DFT results

DD-RSH-CAM run on Bi₄In₂S₉ [P3̄c1, No. 165], S_In finished: (+1/-1) level relative to the valence band maximum = 0.64 eV, (+1/-1) level's depth below the conduction band minimum = 0.60 eV
r2SCAN+rVV10 with HSE06 band edges run on CuZn₂AlTe₄ [I4̄2m, No. 121], N_Te finished: (0/-1) level relative to the valence band maximum = 0.05 eV, (0/-1) level's depth below the conduction band minimum = 2.20 eV